DFT results

CsCl-type cesium bromide
functional: vdW-DF2
unit cell volume (Z = 1): 85.64 Å³

TlNi₂S₂ in #139
functional: DFT-PBEsol
unit cell volume: 173.2 Å³
number of formula units Z: 2

Ba₇PdBi₂O₂ in #139
functional: r2SCAN+rVV10
unit cell volume (24 atoms): 814.1 Å³
volume per atom: 33.92 Å³

WNi₃Rh in #11
functional: DFT-r2SCAN
unit cell volume (Z = 2): 120.8 Å³

SrZnSb₂ in #139
functional: PET-OMat-S (machine-learned potential)
unit cell volume (Z = 4): 454.4 Å³

BaCaTh2O6 in Pmc21
functional: r2SCANh
unit cell volume: 339.2 Å³
number of atoms in the cell: 20

Y₅Al₃N₈ in #12
functional: DFT-PBEsol
remark: doubtful: this method may have relaxed the cell to another structure than the given one
unit cell volume: 389.1 Å³
number of atoms in the cell: 32

BaSrHfTiO₆ in #47
functional: AM05+U
unit cell volume: 133.0 Å³
number of atoms in the cell: 10

LiDyO₂ in #62
functional: DFT-r2SCAN
unit cell volume (16 atoms): 197.9 Å³

Bi₁₂In₂₀PoSe₄₇ in #1
functional: HSEsol
unit cell volume: 2294 Å³
number of atoms in the cell: 80

Cs₂BaF₄ in #55
functional: DFT-HSE06
unit cell volume (Z = 2): 369.5 Å³
volume per atom: 26.39 Å³

KAgF₂ in #51
functional: SevenNet-0 (machine-learned potential)
unit cell volume (8 atoms): 141.1 Å³

MoPt in #51
functional: DFT-PBEsol
unit cell volume (Z = 2): 59.52 Å³
volume per atom: 14.88 Å³

CmPt₂ in #227
functional: DFT-PBEsol
unit cell volume: 444.0 Å³
number of atoms in the cell: 24

CuPbBi₂ in #123
functional: DFT-PBEsol
unit cell volume: 101.7 Å³
number of atoms in the cell: 4
volume per atom: 25.42 Å³

Ti₃Ru₂CuSb₃ in #44
functional: DFT-r2SCAN
unit cell volume (Z = 2): 338.4 Å³
volume per atom: 18.80 Å³

VTa5Pt2 in P-4m2
functional: MACE-MPA-0 (machine-learned potential)
unit cell volume: 134.1 Å³
number of formula units Z: 1

Ba2MnO4 in I4/mmm
functional: r2SCAN+U
unit cell volume: 204.7 Å³
number of atoms in the cell: 14
volume per atom: 14.62 Å³

WO(BO₃) in #12
functional: r2SCAN+U
unit cell volume: 284.4 Å³
number of atoms in the cell: 24

germanium in #206
functional: GFN1-xTB (tight binding)
unit cell volume (16 atoms): 361.1 Å³

Sr₂MgAu₃Ge₄ in #115
functional: DFT-r2SCAN
unit cell volume (10 atoms): 217.3 Å³
volume per atom: 21.73 Å³

Cs₈I₅Br₃ in #166
functional: r2SCAN+rVV10
unit cell volume (hexagonal axes): 2537 Å³
number of formula units Z: 3

BaCuO2 in R-3m
functional: DFT-r2SCAN
unit cell volume (hexagonal axes): 263.6 Å³
number of atoms in the cell: 12

Pb₂Si₃C₂Ge₃ in #160
functional: DFT-PBE
unit cell volume (hexagonal axes): 607.2 Å³
number of atoms in the cell: 30
volume per atom: 20.24 Å³